Computed values

At the r2SCAN shifted to the HSE06 gap level, Fr2RbYF6 [Fm-3m] shows an onset of direct absorption at 10 per μm of 9.15 eV, a direct absorption at 589 nm of 0.00 per μm and an efficiency of an ideal solar cell 0.5 μm thick by direct absorption of 0.0 %.

According to r2SCAN shifted to the HSE06 gap, cubic AcB3H12 [Fm-3c] has an onset of direct absorption at 10 per μm of 6.89 eV, a direct absorption at 589 nm of 0.00 per μm and an efficiency of an ideal solar cell 0.5 μm thick by direct absorption of 0.0 %.